Simulation summary

- Hf2S (P-3m1, no. 164): hybrid DFT (HSE06) computed energy gap 0.00 eV
- Mn3Al2Si3O12 garnet: r2SCAN+U electron DOS mass m_de 0.45 m_e, effective density of states in the conduction band at 300 K 7.7e+18 cm^-3, energy of the next same-spin conduction band above the lowest conduction band 0.44 eV, DOS effective mass m*_DOS (holes) 18 m_e, N_v at 300 K 1.9e+21 cm^-3, spacing between the uppermost valence band and the next one of like spin 0.00 eV
- PbGe5 (Imm2): DFT-PBEsol wavenumber of the lowest-lying optical phonon at the Brillouin zone centre (negative if imaginary) 42.52 cm-1
- P4N3Cl11 (R3, no. 146): r2SCAN+rVV10 electron DOS mass m_de 3.0 m_e, effective density of states in the conduction band at 300 K 1.3e+20 cm^-3, energy separation to the next conduction band 0.13 eV, valence-band hole effective mass 18 m_e, DOS effective mass m*_DOS (holes) 16 m_e, N_v at 300 K 1.6e+21 cm^-3